r2SCAN and r2SCAN+rVV10 predicts that vacancy-ordered double perovskite Cs₂PtBr₆ has a max. polar LO freq. of 233 cm-1.

r2SCAN meta-GGA predicts that Cu2InAlSe2S2 (C2) has a max. polar LO freq. of 432 cm-1.

r2SCAN meta-GGA predicts that HgGa₄As₄S (R3m) has a max. polar LO freq. of 373 cm-1.

r2SCAN meta-GGA predicts that Mg₂Sn₃O₈ (C2/m) has a max. polar LO freq. of 712 cm-1.